Calculations on Mg4B6O13 (I-43m) with r2SCAN meta-GGA yield an electron Frohlich coupling of 2.16, an electron polaron binding of 215 meV, an electron polaron mass of 0.95 m_e, a hole Frohlich coupling of 7.10 and a mean longitudinal polar phonon of 97 meV.
Calculations on ScTi7 (P-6m2) with DFT (PBEsol) yield a longitudinal speed of sound in a polycrystal of 6.249 km/s, a transverse speed of sound in a polycrystal of 3.376 km/s and an elastic Debye temperature of 433.1 K.
With r2SCAN meta-GGA, we obtain for Ni3Zn2As (R-3m) a colour CIELAB (L*) of 78, a colour CIELAB (a*) of 1, a colour CIELAB (b*) of 6 and a colour CIELAB (C*) of 6.
With r2SCAN+U shifted to the HSE06 gap, we obtain for MgFeInO4 (Imma) a refractive index at long wavelengths of 1.95, an electronic permittivity of 3.80, a refractive index at 589 nm of 2.00, a birefringence at long wavelengths of 0.029, a birefringence at 589 nm of 0.032 and a Abbe number of 24.
Calculations on CeHf3O8 (P1) with r2SCAN meta-GGA (remark: signs depend on the cell's orientation) yield a piezoelectric strain coefficient (d11) of -0.5 pC/N, a piezoelectric strain coefficient (d12) of -0.7 pC/N, a piezoelectric strain coefficient (d13) of 3.2 pC/N, a piezoelectric strain coefficient (d14) of 4.3 pC/N, a piezoelectric strain coefficient (d15) of 3.6 pC/N and a piezoelectric strain coefficient (d16) of 7.0 pC/N.
Calculations on CsCl-type CoSi (uniaxial strain ε = -0.8% along [001]) with PBEsol+DMFT yield a largest lasting moment of a d shell in the paramagnet of 0.263 μB, a largest instantaneous moment of a d shell of 1.314 μB and a mass enhancement of the quasiparticles of 1.455.
Calculations on Cs2BaSn2Se4 (C2/m) with r2SCAN+rVV10 yield a calculated band gap of 1.0 eV.
With r2SCAN meta-GGA, we obtain for a neutral Si vacancy (Vac_Si) (next to 2 Si, 2 Ti and 2 V) in TiTa2VSi8 (C2) (simulation box of 36 atoms) a mean outward shift of the defect site's first shell of neighbours of -0.044 Å and a largest shift of a host atom of 0.336 Å.
Calculations on LiIrSe2 (R-3m) with r2SCAN meta-GGA yield a lowest optical phonon at the zone centre (negative if imaginary) of 87.80 cm⁻¹.
With r2SCAN meta-GGA, we obtain for YbCdSn (P-62m) a bulk modulus of 53 GPa.
With PET-OMat-S (machine-learned potential), we obtain for V4PbC2As (P-6m2) a bulk modulus of 146 GPa.
With BEEF-vdW, we obtain for MgGa2TiO6 (R3) a formation energy of -2.4 eV per atom.
With r2SCAN meta-GGA, we obtain for CoIrGa2 (Fm-3m) an electrons per atom (filled shells, Co 3d) of 7.9, a band centre from the Fermi level (filled shells, Co 3d) of -1.88 eV, an electrons per atom (filled shells, Ir 5d) of 8.1, a band centre from the Fermi level (filled shells, Ir 5d) of -3.30 eV, an electrons per atom (filled shells, Ga 4s) of 1.0 and a band centre from the Fermi level (filled shells, Ga 4s) of -8.14 eV.
Calculations on MnB2 (P6/mmm) (+2.4% axial strain along [0001] at fixed cross-section) with DFT-LDA yield a uniaxial stress, positive in tension of 8.222 GPa.
With r2SCAN meta-GGA, we obtain for Ca3Ag2Ge4 (C2/m) a resistivity times mean free path along worst axis of 50.7 ×10⁻¹⁶ Ω m².
With HSE06+D3, we obtain for CH4N2Se (P-421m) (+3% (001) biaxial strain, out-of-plane dimension fixed) a calculated band gap of 4.5 eV.
Calculations on A15 V3Ge (Pm-3n) with vdW-DF3-opt2 yield a formation energy of -0.3 eV per atom. Measurements on V3Ge (Pm-3n) find a formation enthalpy of -141.2 kJ/mol (cubic, 298 K).
With EV93, we obtain for AgLa2C3O9F (P-6m2) a calculated smallest direct gap of 3.287 eV.
With r2SCAN meta-GGA, we obtain for Zr4GeC2Sb (P-6m2) a shear modulus of 70.6 GPa, a Young's modulus of 183 GPa, a Poisson ratio of 0.29, a density of 7.01 g/cm³, a hydrostatic bulk modulus of 146 GPa and a universal anisotropy index of 0.63.
With r2SCAN meta-GGA, we obtain for Sr3Pd2Sn7 (Cmmm) a states at Fermi level with spin-orbit coupling of 0.44 per eV per atom.
With HSE06+D3(BJ), we obtain for a neutral O vacancy (V_O) (3-fold site) in NaH3O2 (Pbca) (48 atoms per supercell, pure elements as reference) (remark: doubtful: it includes the strain energy of another functional's geometry) a formation energy of 3.9 eV.
With r2SCAN + SOC, we obtain for CB electrons in Pt4SeS3 (P-4m2) (remark: The undoped crystal's own electrons and holes change the coefficient by 10 μV/K or more up to 10¹⁸ per cm³ at 600 K and up to 10¹⁹ at 900 K, and the second set's often at heavier doping and lower temperature too. Those values hang on the gap, and on giving electrons and holes the same relaxation time. r2SCAN usually makes a gap too narrow. HSE06 gives these bands a gap of 1.44 eV) a Seebeck coefficient at 300 K (doping 1e+18 per cm³) of -511 μV/K, a Seebeck coefficient at 300 K (doping 1e+19 per cm³) of -314 μV/K, a Seebeck coefficient at 300 K (doping 1e+20 per cm³) of -134 μV/K and a Seebeck coefficient at 300 K (doping 1e+21 per cm³) of -51 μV/K.
Calculations on LaMgZn2Ga2 (P-3m1) with r2SCAN meta-GGA yield a reflectance (450 nm) of 60 %, a reflectance (550 nm) of 57 %, a reflectance (633 nm) of 57 % and a reflectance (650 nm) of 56 %.
With r2SCAN meta-GGA, we obtain for Ca2Bi2O5 (P-1) a highest phonon frequency of 659 cm-1 and a highest longitudinal phonon frequency at gamma of 659 cm-1.